Simulation summary

We ran MS-PBEl on a V_Hf⁰ center (site 2 of 2) in Hf2TaAlC3 (R3m) (28-atom simulation cell, with respect to the elemental phases) (remark: doubtful: it includes the strain energy of another functional's geometry) and found that its defect formation energy is 7.48 eV.
We ran HSE06 hybrid DFT on CaCrO3 (P-1) and found that its calculated energy band gap is 2.34 eV.
When Ba2AlSn2F11 (P3_2) is calculated with r2SCAN meta-GGA, the EFG V_zz (Al) is 0.77 ×10²¹ V/m², the quadrupole asymmetry parameter for aluminum is 0.73, the abs(C_Q) for Al is 2.73 MHz and the highest NQR transition frequency for Al is 0.754 MHz.
We ran DFT-LDA on Zr6GaSb (Pm-3) (on the lattice of Ta6GaSb) and found that its density of states within about 0.2 eV of the Fermi energy is 1.211 states/eV per atom.
We ran r2SCAN meta-GGA on SrMg2InSn (I4mm) and found that its abs(C_Q) for Mg is 3.19 MHz, its highest NQR transition frequency for Mg is 0.952 MHz, its EFG V_zz (In) is 0.76 ×10²¹ V/m², its quadrupole asymmetry parameter for indium is 0.00, its abs(C_Q) for In is 14.2 MHz and its highest NQR transition frequency for In is 2.37 MHz.
When a random mixed crystal of Y5Ge1.5Sn1.5 (P6_3/mcm) is calculated with r2SCAN meta-GGA, the mean atomic volume is 26.9 A^3/atom.
When CsCdBrCl2 (P4/mmm) is calculated with r2SCAN+rVV10, the m*_DOS (electrons) is 0.25 mₑ, the 300 K effective density of conduction-band states N_C is 3.1e+18 cm^-3, the energy separation to the next conduction band is 4.04 eV, the hole eff. mass is 0.76 mₑ, the m_h* (DOS) is 1.2 mₑ and the VB effective density of states at room temperature is 3.2e+19 cm^-3.
When ScFe2Pt9 (P4/mmm) is calculated with r2SCAN meta-GGA, the shortest Fe–Pt bond length is 2.73 Å, the nearest-neighbour Pt–Pt distance is 2.73 Å and the shortest Sc–Pt bond length is 2.78 Å.
We ran r2SCAN meta-GGA on CsSmMo2O8 (P-3m1) (remark: 4f levels left out) and found that its E above hull is 39 meV atom⁻¹ and its density is 3.80 g/cc.
When Sr2MgAg3As4 (P-4m2) is calculated with r2SCAN meta-GGA, the shear modulus is 24.4 GPa, the Young modulus is 64.9 GPa, the Poisson's coefficient ν is 0.33, the density is 6.05 g/cc, the K is 64.3 GPa and the universal anisotropy factor A_U is 0.23.
When Y6PdBr10 (P-1) is calculated with HSE06 + SOC, the undoped electrical conductivity over relaxation time at 600 K is 0.0061 ×10¹⁸ per Ω m s and the undoped electrical conductivity over relaxation time at 900 K is 0.12 ×10¹⁸ per Ω m s.
When Ba3SrNb2O9 (P-3m1) ((0001)-plane biaxial strain: +2.4%) is calculated with HSE06+BSE, the binding energy E_b of the lowest-energy direct exciton is 0.691 eV, the optical gap (lowest bright exciton) is 3.798 eV and the n(589 nm) with excitonic effects is 2.220.
We ran HSE06 hybrid DFT on La2TaO4(PO4) (P2_1) and found that its magnetic moment per atom is 0.00 μB per atom.
When CsKFe2Br8 (P-1) is calculated with r2SCAN+U+rVV10, the magnetic moment per atom is 0.00 μB per atom.
When the (102) surface of HgZnTe2 (I-42d) (ending in Te over Hg2Zn2Te2) is calculated with r2SCAN+rVV10, the tensile surface stress τ averaged over in-plane directions is 0.3 N/m.
We ran r2SCAN+rVV10 on SrSnS2 (Pmn2_1) and found that its formation energy per atom is -1.45 eV/atom.
We ran r2SCAN meta-GGA on Ti2Rh2Cu2InAl (P-4m2) and found that its λ at the reflectance dip is 490 nm and its reflectance R(λ_dip) is 44 %.
When positive charge carriers (holes) in Ag2Hf(BO3)2 (C2/m) is calculated with HSE06 + SOC, the maximum PF/τ at room temperature is 12 ×10¹⁰ W/(m K² s), the maximum PF/τ at 600 K is 25 ×10¹⁰ W/(m K² s) and the maximum PF/τ at 900 K is 32 ×10¹⁰ W/(m K² s).
We ran r2SCAN meta-GGA on BaSr2RhIn (P4/mmm) and found that its ρλ figure of merit along the worst transport axis is 36.9 ×10⁻¹⁶ Ω m² and its spin polarisation of the current is -9 %.
We ran HISS on AgLaYAl (F-43m) and found that its mean atomic volume is 26.6 A^3/atom.
When Mg2Rh4InGe (P4/mmm) is calculated with r2SCAN meta-GGA, the Ge 4s orbital occupancy per atom is 1.4, the mean energy of the filled germanium 4s states measured from the Fermi level is -9.73 eV, the Ge 4p orbital occupancy per atom is 2.9 and the mean energy of the filled germanium 4p states measured from the Fermi level is -4.38 eV.
When K2Ba(O2)2 (I4/mmm) is calculated with HSE06 hybrid DFT, the calculated direct band gap is 1.44 eV and the calculated E_g (with SOC) is 1.22 eV.
When the Ti2WRu (110) surface (P4/mmm) (8.7-Å-thick slab) is calculated with MS0 (remark: doubtful: it includes the strain energy of another functional's geometry), the surface energy σ is 2.91 J/m².
When AsOF (Cc) is calculated with r2SCAN and r2SCAN+rVV10, the maximum Pockels coefficient r_max is 5.64 pm/V, the max. electro-optic FOM (n³r) is 25.9 pm/V and the largest n³r divided by the dielectric constant along the field is 5.82 pm/V.
We ran r2SCAN + SOC on n-type conduction in aluminum fluoride (AlF3) (Cmcm) and found that its maximum PF/τ at room temperature is 3.2 ×10¹⁰ W/(m K² s), its maximum PF/τ at 600 K is 9.0 ×10¹⁰ W/(m K² s) and its maximum PF/τ at 900 K is 16 ×10¹⁰ W/(m K² s).
When CdHgZn2Se4 (R3m) is calculated with HSE06 hybrid DFT, the electron effective mass is 0.09 mₑ.
When Na3Cd2FeO6 (C2/m) is calculated with r2SCAN+U, the electron effective mass along b is 2.7 mₑ, the conduction-band effective mass normal to the (001) plane is 3.9 mₑ and the conduction-band effective mass along a is 9.6 mₑ.
We ran HISS on the Sc2Zr3N4 (10-10) surface (P-3m1) (11.1-Å-thick slab) and found that its work function is 3.50 eV.
We ran SevenNet-0 (machine-learned potential) on NbW3 (Immm) (external pressure of 8 GPa) and found that its lowest optical phonon frequency at Γ (imaginary shown as negative) is 81.12 cm^-1.
We ran DFT (PBEsol) on Pb5SSe2Te2 (Imm2) and found that its formation energy per atom is -0.45 eV/atom.
We ran HSE06, as a correction to r2SCAN+rVV10 on the NaLiCdSnS4 (010) surface (Pc) (against: water) and found that its surface ionization energy (HSE06) is 6.13 eV and its surface HSE06 electron affinity is 3.08 eV.
We ran r2SCAN+rVV10 shifted to the HSE06 gap on MgGaBi (F-43m) (remark: The value of refractive_index_at_long_wavelengths lies beyond what a crystal can have, so it's doubtful) and found that its n(0) is 9.23, its high-frequency relative permittivity is 85.2, its refractive index at a wavelength of 589 nm is 1.45, its optical absorption edge at 1 μm⁻¹ (direct transitions only) is 0.55 eV, its calculated energy difference ΔE (absorption onset minus band gap) is 0.14 eV and its optical absorption edge at 10 μm⁻¹ (direct transitions only) is 0.80 eV.